Computed values

| compound | space group | method | cell volume V [Å³] | number of atoms in the cell |
|---|---|---|---|---|
| CoPtPdCu | F4̄3m | HSE06 | 218.8 | 16 |